Crystal & Space group & Method & Unit cell volume (4 atoms) [Å³] & Volume per atom [Å³] \\
\hline
Al1 Ga1 P1 Sb1 & Pmm2 & DFT-r2SCAN & 98.05 & 24.51 \\